Simulation summary

crystal	symmetry	method	remark	result
Pd3CuO	Pm-3m	LDA	-	unit cell volume 65.87 Å³; number of formula units Z 1; volume per atom 13.17 Å³
KTlH2Cl4	I422	r2SCAN	-	volume of the unit cell 386.3 Å³; number of formula units Z 2
Tl2SnZn2Te4	C2/m, #12	PBEsol	-	unit cell volume (18 atoms) 543.3 Å³; volume per atom 30.18 Å³
TiNb2	Cmmm	BEEF-vdW	-	cell volume V 213.4 Å³; number of formula units Z 4; volume per atom 17.78 Å³
BaZnOS	Cmcm, #63	r2SCAN	-	volume of the unit cell 312.6 Å³; number of formula units Z 4; volume per atom 19.53 Å³
Cd2Zn4SeTe5	P3m1	LDA	-	volume of the conventional unit cell (Z = 1) 337.0 Å³
AcTeSe	P4bm, #100	r2SCAN+rVV10	-	cell volume (24 atoms) 742.6 Å³; volume per atom 30.94 Å³
WC-type ZrS	-	PET-OMAD-S (machine-learned potential)	-	unit cell volume (Z = 1) 34.52 Å³
Cu2CdTiS2Se2	C2, #5	HISS+SOC	-	volume of the unit cell (16 atoms) 348.7 Å³; volume per atom 21.79 Å³
K3CeHo2S6	C2/m, #12	r2SCAN+rVV10	-	unit-cell volume (Z = 2) 625.4 Å³; volume per atom 26.06 Å³
Ti3C	Immm, #71	r2SCAN	-	conventional cell volume 116.8 Å³; number of formula units Z 2
Pb2SrCl6	I4/mmm, #139	r2SCAN	-	unit cell volume 589.6 Å³; number of atoms in the cell 18
BaAgCuBi2	P4/nmm, #129	r2SCAN	-	unit cell volume (10 atoms) 272.9 Å³; volume per atom 27.29 Å³
Zn5S2Se3	Imm2	r2SCAN	-	volume of the conventional unit cell 428.2 Å³; number of formula units Z 2
rock-salt LiH	-	PBEsol	doubtful	conventional cell volume 63.06 Å³; number of formula units Z 4
KLaH3	P4/nmm, #129	PBE	-	volume of the conventional unit cell (Z = 2) 168.0 Å³
RbBiHf2O6	Pmc21	r2SCAN	-	unit-cell volume 288.8 Å³; number of formula units Z 2
TiPt2Pd	P4mm, #99	MACE-MPA-0 (machine-learned potential)	-	cell volume V 61.90 Å³; number of formula units Z 1; volume per atom 15.47 Å³
AgCu3	Pmmm, #47	PET-OMat-S (machine-learned potential)	-	conventional cell volume 53.40 Å³; number of formula units Z 1
Ti2Ag	I4/mmm, #139	r2SCAN	-	unit cell volume (Z = 2) 102.4 Å³
PbBeZn2S4	P3m1, #156	r2SCAN	-	unit-cell volume (8 atoms) 168.6 Å³
cubic Ti2C	-	PET-OMat-S (machine-learned potential)	-	unit-cell volume (48 atoms) 644.6 Å³
LaYO2(O2)	P21/m	r2SCAN	-	unit cell volume (12 atoms) 187.7 Å³
ScMnFe3Co	R3m, #160	MACE-MPA-0 (machine-learned potential)	-	cell volume (hexagonal axes) 242.4 Å³; number of formula units Z 3